Simulation summary

We ran r2SCAN+rVV10 on CdAlSbTe [R3m] and found that its flatness of the equilibrium crystal habit is 1 and its Wulff-averaged surface energy is 0.54 J m-2.